At the r2SCAN+U level, Cl6Li2PbV (No. 146) shows an energy above the ground-state hull of 45 meV atom⁻¹, a crystal density of 3.55 g/cm³ and a ΔHf (incl. SOC) of -1.647 eV per atom. At the r2SCAN+rVV10 level, C7H9ClO3 (No. 4) shows an energy above the ground-state hull of 236 meV atom⁻¹, a cohesive energy per atom of 4.61 eV per atom and a crystal density of 1.54 g/cm³. At the r²SCAN level, NaP2S6Sm (No. 14) (remark: 4f levels left out) shows an energy above the ground-state hull of 0.0 meV atom⁻¹ and a crystal density of 3.19 g/cm³. According to r²SCAN, NaO6PuRa2 (No. 225) has an energy above the ground-state hull of 0.0 meV atom⁻¹, a cohesive energy per atom of 5.17 eV per atom, a crystal density of 8.35 g/cm³ and a ΔHf (incl. SOC) of -2.811 eV per atom. According to r2SCAN+rVV10, potassium calcium bromide (No. 62) has an energy above the ground-state hull of 9 meV atom⁻¹, a cohesive energy per atom of 3.71 eV per atom and a crystal density of 3.27 g/cm³. According to r²SCAN, La2S7Th2 (No. 44) has an energy above the ground-state hull of 57 meV atom⁻¹, a cohesive energy per atom of 6.05 eV per atom, a crystal density of 6.09 g/cm³ and a ΔHf (incl. SOC) of -2.377 eV per atom. According to r2SCAN+rVV10, C7H7AsO4 (No. 14) has an energy above the ground-state hull of 171 meV atom⁻¹, a cohesive energy per atom of 4.94 eV per atom and a crystal density of 2.04 g/cm³. According to r2SCAN+rVV10, ordered Rb1.5Li1.5Sb (No. 166) has an energy above the ground-state hull of 42 meV atom⁻¹, a cohesive energy per atom of 2.22 eV per atom, a crystal density of 3.03 g/cm³ and a ΔHf (incl. SOC) of -0.600 eV per atom.